DFT results

When LiNbRhGa (space group F-43m) is calculated with r2SCAN, the net magnetic moment μ is 0.00 μB/atom. When BaPbTeO6 (space group P312, No. 149) is calculated with r2SCAN, the net magnetic moment μ is 0.00 μB/atom. We ran r2SCAN+rVV10 on HgAt (space group I4/mmm, No. 139) and found that its net magnetic moment μ is 0.00 μB/atom. When HfZrZn2 (space group Fm-3m, No. 225) is calculated with r2SCAN, the net magnetic moment μ is 0.00 μB/atom. When BaNi2P4 (space group Immm) is calculated with r2SCAN, the net magnetic moment μ is 0.00 μB/atom. When LiNb2O4 (space group Pmma, No. 51) is calculated with r2SCAN (remark: the magnetic order is undecided), the net magnetic moment μ is 0.00 μB/atom. When Sr3(CN2)2Te (space group P-3m1) is calculated with r2SCAN, the net magnetic moment μ is 0.00 μB/atom. When La2CBr2 (space group P-3m1, No. 164) is calculated with rev-vdW-DF2, the net magnetic moment μ is 0.00 μB/atom. When rhombohedral copper(I) iodide (space group R-3m, No. 166) is calculated with HSE06+D3, the net magnetic moment μ is 0.00 μB/atom. When SiI (space group P63/mmc) is calculated with vdW-DF3-opt2, the net magnetic moment μ is 0.00 μB/atom. We ran r2SCAN on ScRh3C (space group Pm-3m) and found that its net magnetic moment μ is 0.00 μB/atom. We ran r2SCAN on SrAuGe3 (space group I4mm) and found that its net magnetic moment μ is 0.00 μB/atom.